Formula & Symmetry & Theory & Volume of the conventional unit cell (8 atoms) [Å³] & Volume per atom [Å³] \\
\hline
zinc-blende CdTe & F$\bar{4}$3m & DFT (PBE) & 290.8 & 36.35 \\